Simulation summary

When CdS$_4$Te$_2$Zn$_5$ (space group P3m1, No. 156) is calculated with DFT (PBEsol), the cell volume (12 atoms) is 273.0 Å³.
We ran hybrid DFT (HSE06) on Cs$_2$O$_{12}$TeTiW$_2$ (space group C2/m, No. 12) and found that its cell volume is 533.2 Å³, its number of formula units Z is 2 and its volume per atom is 14.81 Å³.
We ran vdW-DF3-opt1 on SrTiPt2Al (space group I-4m2) and found that its cell volume is 199.6 Å³ and its number of atoms in the cell is 10.
When TlSe-type InTe$_2$Tl is calculated with AM05, the cell volume (Z = 4) is 517.4 Å³.
When elpasolite AgCl$_6$Cs$_2$Sb is calculated with PET-OMat-S (machine-learned potential), the cell volume (40 atoms) is 1274 Å³.
When HfSiW (space group Pnma, No. 62) is calculated with DFT (PBEsol), the cell volume (Z = 4) is 195.2 Å³.
When CoLiMnO$_4$ (space group Imma, No. 74) is calculated with DFT (PBE), the cell volume (28 atoms) is 265.4 Å³.
We ran r2SCAN+rVV10 on C$_7$H$_{12}$ClNO$_6$ (space group P-1, No. 2) and found that its cell volume is 477.9 Å³ and its number of atoms in the cell is 54.
We ran optB88-vdW on Hf4Si2CP (space group P-3m1) and found that its cell volume is 136.7 Å³, its number of formula units Z is 1 and its volume per atom is 17.09 Å³.
When Al3As2P (space group P3m1) is calculated with PET-MAD-S 1.6 (machine-learned potential), the cell volume is 132.6 Å³, the number of atoms in the cell is 6 and the volume per atom is 22.10 Å³.
When KHfH2Cl8 (space group P-1) is calculated with r2SCAN+rVV10, the cell volume is 318.4 Å³ and the number of atoms in the cell is 12.
We ran SevenNet-l3i5+D3(BJ) (machine-learned potential) on Cd4OSe2S (space group Pc) and found that its cell volume (Z = 2) is 387.8 Å³ and its volume per atom is 24.24 Å³.